Computed values

Formula & Space group & Functional & Unit-cell volume (hexagonal axes, Z = 9) [Å³] \\
\hline
LaIr3 & R-3m & r2SCAN+rVV10 & 660.2 \\